DFT results

Ga5MgO8 (space group F-43m, cubic) by DFT-r2SCAN (remark: has imaginary modes; may be too low, without LO-TO splitting) -> maximum phonon frequency 675 1/cm
MgHgSe2 (space group Cm) by r²SCAN+rVV10 -> maximum phonon frequency 315 1/cm, highest long-wavelength LO phonon frequency ωLO 315 1/cm, mean vibrational frequency 147 1/cm, θD (from mean phonon frequency) 281 K, max. phononic bandgap width 88 1/cm, ZPVE 27.3 meV atom⁻¹
barbosalite (Fe3H2O10P2) by r²SCAN+U -> maximum phonon frequency 3496 1/cm, highest long-wavelength LO phonon frequency ωLO 3496 1/cm, mean vibrational frequency 606 1/cm, θD (from mean phonon frequency) 1162 K, max. phononic bandgap width 2286 1/cm, ZPVE 112.7 meV atom⁻¹
CrInSe4Zn (space group Imma, orthorhombic) by DFT-r2SCAN -> maximum phonon frequency 273 1/cm, highest long-wavelength LO phonon frequency ωLO 273 1/cm, mean vibrational frequency 154 1/cm, θD (from mean phonon frequency) 294 K, max. phononic bandgap width 0 1/cm, ZPVE 28.5 meV atom⁻¹
MnO21Pb8Si6 (space group R-3c, rhombohedral) by r²SCAN+U -> maximum phonon frequency 993 1/cm, highest long-wavelength LO phonon frequency ωLO 992 1/cm, mean vibrational frequency 382 1/cm, θD (from mean phonon frequency) 734 K, max. phononic bandgap width 147 1/cm, ZPVE 71.1 meV atom⁻¹
silicon monosulfide (space group Cmc2_1, orthorhombic) by r²SCAN+rVV10 -> maximum phonon frequency 597 1/cm, mean vibrational frequency 305 1/cm, θD (from mean phonon frequency) 585 K, max. phononic bandgap width 0 1/cm, ZPVE 56.7 meV atom⁻¹, specific isochoric heat capacity cv at T = 298 K 0.671 kJ/(kg K)
Ag2GeHgSe2Te2 (space group Fmm2, orthorhombic) by r²SCAN+rVV10 (remark: has imaginary modes; may be too low, without LO-TO splitting) -> maximum phonon frequency 252 1/cm
Ga12La2Ni (space group P4/nbm, tetragonal) by DFT-r2SCAN (remark: has imaginary modes) -> maximum phonon frequency 253 1/cm
La2SrTe4 (space group I-42d, tetragonal) by r²SCAN+rVV10 -> maximum phonon frequency 166 1/cm, highest long-wavelength LO phonon frequency ωLO 166 1/cm, mean vibrational frequency 97 1/cm, θD (from mean phonon frequency) 186 K, max. phononic bandgap width 0 1/cm, ZPVE 18.1 meV atom⁻¹
Ce2MnN3 (space group Immm, orthorhombic) by DFT-r2SCAN -> maximum phonon frequency 793 1/cm, mean vibrational frequency 296 1/cm, θD (from mean phonon frequency) 568 K, max. phononic bandgap width 155 1/cm, ZPVE 55.1 meV atom⁻¹, specific isochoric heat capacity cv at T = 298 K 0.328 kJ/(kg K)
Mg2MnSbO6 (space group P1) by r²SCAN+U -> maximum phonon frequency 737 1/cm, highest long-wavelength LO phonon frequency ωLO 735 1/cm, mean vibrational frequency 393 1/cm, θD (from mean phonon frequency) 754 K, max. phononic bandgap width 28 1/cm, ZPVE 73.1 meV atom⁻¹
As2SSe2 (space group C2/m, monoclinic) by r²SCAN+rVV10 -> maximum phonon frequency 345 1/cm, highest long-wavelength LO phonon frequency ωLO 345 1/cm, mean vibrational frequency 149 1/cm, θD (from mean phonon frequency) 285 K, max. phononic bandgap width 27 1/cm, ZPVE 27.7 meV atom⁻¹